BaRh4Bi12 intermetallic in Im-3 was studied in r2SCAN+rVV10, where its CIELAB lightness equals 82, its color coordinate a* equals -1, its yellowness (b*) equals 2 and its chroma C* equals 2.
Within r2SCAN+rVV10, a-Si0.81B0.19O1.905 (remark: a learned potential made the glass; the cells have voids) is found to have a harmonic heat capacity at 500 K of 1.00 kJ/(kg K) and a harmonic heat capacity at 600 K of 1.07 kJ/(kg K).
Ca2AlGaNb2O10 in C2 was studied in PBEsol, where its lowest zone-center optical phonon frequency (negative if imaginary) equals -58.67 cm⁻¹, its average electronic part of the relative permittivity equals 4.439 and its orientationally averaged refractive index in the long-wavelength limit equals 2.107.
NaYb(BH4)4 in C2/c was studied in r²SCAN, where its ΔE to next VB (same spin) equals 0.00 eV and its ΔE to VB top of opposite spin equals 0.31 eV.
Within r2SCAN+rVV10, a random alloy of Nb0.25Ta0.75S2 in P63/mmc is found to have a mixing enthalpy ΔH_mix of -1.5 meV per atom, an enthalpic interaction parameter of -0.024 eV per shared site, a mass density of 6.32 g/cm^3 and an excess volume relative to Vegard's law of 0.1 %.
Within r2SCAN with HSE06 band edges, a Gd-on-Li substitution in tetragonal LiBO2 (in the growth that favours it most) is found to have an E_f(q = +2, E_F = E_VBM) of -4.75 eV, an E_f(q = +1, E_F = E_VBM) of 1.92 eV, an E_f(q = 0, E_F = E_VBM) of 7.96 eV, an E_f(q = -1, E_F = E_VBM) of 15.66 eV, an E_f(q = -2, E_F = E_VBM) of 23.90 eV and an E_f(q = -3, E_F = E_VBM) of 32.52 eV.
Within r2SCAN + spin-orbit coupling, C4H10NO5P in P-1 is found to have a r2SCAN gap with SOC of 6.56 eV.
the copper mercury indium selenide CuHg2InSe4 in Cm was studied in r2SCAN+rVV10, where its K/G equals 3.28, its P-wave velocity V_P equals 3.28 km/s, its transverse acoustic velocity equals 1.52 km/s, its mean sound speed equals 1.72 km/s, its Θ_D equals 172 K and its minimum phonon thermal conductivity equals 0.40 W m⁻¹ K⁻¹.
CaGa intermetallic in I4/mmm was studied in r²SCAN, where its ρλ along the worst axis equals 25.3 ×10⁻¹⁶ Ω m².
PtAg4Au intermetallic in P4/mmm was studied in r²SCAN, where its Im ε_inter at ħω = 3 eV equals 6.2 and its Im ε_inter at ħω = 5 eV equals 4.4.
Within r²SCAN, Ru2Rh2Co in Immm is found to have a V/N of 13 Å³ per atom.
Within r²SCAN, ErGa3 in Pm-3m is found to have an electron–phonon coupling constant λ of 0.68, a percentage of the electron-phonon coupling constant λ from the three lowest branches of 35 %, a critical temperature for superconductivity with the 4f electrons treated as nonmagnetic of 3.2 K, an anisotropic superconducting T_c neglecting 4f magnetic moments of 3.3 K, a McMillan estimate of T_c with the 4f electrons treated as non-magnetic of 3.4 K and a T_c (Allen-Dynes, no 4f moments) of 3.5 K.
Within HSE06, CoRhTe2Br2 in Pm is found to have a theoretical band gap of 1.4 eV.
Within r²SCAN, La3WO6(BO3) in P63 is found to have a nearest-neighbour B–O distance of 1.38 Å, a nearest-neighbour W–O distance of 1.89 Å and a nearest-neighbour La–O distance of 2.40 Å.
the niobium nickel telluride Nb2Ni5Te6 in P-1 was studied in r²SCAN, where its Ni–Ni nearest-neighbor distance equals 2.44 Å, its nearest-neighbour Ni–Te distance equals 2.49 Å and its nearest-neighbour Ni–Nb distance equals 2.62 Å.
Within r2SCAN+rVV10, the V2AlC(0001) (P63/mmc)/MgAl2O4(111) (Fd-3m) interface is found to have a minimum distance across the interface d_min of 2.06 Å.
A Si-on-Hf antisite in Na2HfSi2O7 in P-1 was studied in r2SCAN with HSE06 band edges (remark: further charges may be stable), where its ε(+/0) − E_v equals 1.42 eV and its E_c − ε(+/0) equals 5.06 eV.
Within r2SCAN+rVV10, C7H8ClN3O4 in Cc is found to have a second-order elastic constant C11 of 21.2 GPa, a second-order elastic constant C12 of 14.9 GPa, a second-order elastic constant C13 of 14.4 GPa, a second-order elastic constant C22 of 23.6 GPa, a second-order elastic constant C23 of 11.4 GPa and a second-order elastic constant C33 of 21.7 GPa.
La2BiNiO6 in P21/c was studied in r2SCAN+U, where its mean Bader effective charge Q_B of La equals 2.15 e, its mean Bader effective charge Q_B of Bi equals 2.08 e, its mean Bader effective charge Q_B of Ni equals 1.33 e and its mean Bader effective charge Q_B of O equals -1.29 e.
Free holes in chalcopyrite InGaP2 was studied in HSE06 + spin-orbit coupling, where its Seebeck coefficient α for a doping density of 1e+18/cm³ at 900 K equals 679 uV/K, its Seebeck coefficient α for a doping density of 1e+19/cm³ at 900 K equals 481 uV/K, its Seebeck coefficient α for a doping density of 1e+20/cm³ at 900 K equals 288 uV/K and its Seebeck coefficient α for a doping density of 1e+21/cm³ at 900 K equals 118 uV/K.
the lanthanum nickel silicide La3NiSi2 in Pnma was studied in r²SCAN, where its principal component of the electric field gradient at the nickel site equals 7.98 ×10²¹ V/m², its Ni-site field-gradient asymmetry parameter equals 0.44, its Ni quadrupolar coupling magnitude equals 31.2 MHz and its position of the highest-frequency peak in the nickel NQR spectrum equals 16.1 MHz.
MgZrIn2 in Cmmm was studied in r²SCAN, where its principal component of the electric field gradient at the magnesium site equals -1.30 ×10²¹ V/m², its Mg-site field-gradient asymmetry parameter equals 0.08, its Mg quadrupolar coupling magnitude equals 6.25 MHz, its position of the highest-frequency peak in the magnesium NQR spectrum equals 1.87 MHz, its principal component of the electric field gradient at the zirconium site equals -6.78 ×10²¹ V/m² and its Zr-site field-gradient asymmetry parameter equals 0.18.
Within the Boltzmann equation for a metal (on r2SCAN's electron-phonon coupling, with PBEsol's spin-orbit correction), TaNb2Ga2 intermetallic in P4/mbm (spin-orbit: if heavy) is found to have an electron-phonon resistivity ρ_e-ph at T = 300 K of 19.91 μΩ cm, a lowest principal value of ρ_e-ph at 300 K from r2SCAN with any correction for spin-orbit interaction of 11.82 μΩ cm, a r2SCAN electrical resistivity anisotropy ratio (max/min, including any SOC correction) of 2.56, an electron MFP at 300 K (r²SCAN, incl. SOC correction if any) of 10.2 nm, an electron Drude lifetime τ_D at T = 300 K from r2SCAN, with spin–orbit correction if any of 18.7 fs and a r2SCAN resistivity of a square wire of width 8 nm at 300 K, including any spin-orbit correction of 22.6 μΩ cm.
the scandium bismuth selenide Sc5Bi4Se in I4/mmm was studied in r2SCAN+rVV10, where its formation energy from the elements equals -1.0 eV per atom.
LaSc2In3 intermetallic in P4/mmm was studied in PBEsol, where its formation energy from the elements equals -0.5 eV per atom.
Ga3Al2P3As2 in R3m was studied in PET-OMAD-S (machine-learned potential) (remark: without LO-TO splitting), where its top zone-centre optical mode equals 433 cm⁻¹.
the strontium manganese bromide SrMnBr4 in Cccm was studied in r2SCAN+U+rVV10, where its electron band mass equals 1.90 m0.
LaBN2 in P21 was studied in r²SCAN, where its formation energy from the elements equals -1.5 eV per atom.
Within r²SCAN, Ba3Ag3Al in C2/m is found to have a mean Bader effective charge Q_B of Ba of 1.12 e, a mean Bader effective charge Q_B of Ag of -1.24 e and a mean Bader effective charge Q_B of Al of 0.35 e.
Within r2SCAN+rVV10, monolayer Mo0.75W0.25Se2 stacked on monolayer PtS2 is found to have a binding energy between the layers of 16.2 meV/Å^2, a separation between the two sheets of 3.45 Å and an interface dipole Δ of -0.101 eV.
Free holes in barium aluminum telluride BaAl2Te4 in Cccm was studied in HSE06 + spin-orbit coupling, where its highest power factor normalised by the relaxation time at 300 K equals 7.2 ×10¹⁰ W/(m K² s), its highest power factor normalised by the relaxation time at 600 K equals 20 ×10¹⁰ W/(m K² s) and its highest power factor normalised by the relaxation time at 900 K equals 30 ×10¹⁰ W/(m K² s).
Within r2SCAN+rVV10, C16H20N2O8 in P-1 is found to have an E above hull of 235 meV per atom, a cohesion energy of 4.77 eV per atom and a mass density of 1.58 g/cm^3.